Simulation summary

Calculations on monoclinic Cl6CuFe (P2/m) (element: Fe) with r2SCAN, calibrated yield an isomeric shift of the ⁵⁷Fe Mössbauer line of 0.52 mm/s.